Computed values

Compound & Space group & Method & Unit cell volume (72 atoms) [Å³] \\
\hline
monoclinic BaSrB2O5 & P21/c & r2SCAN & 1060 \\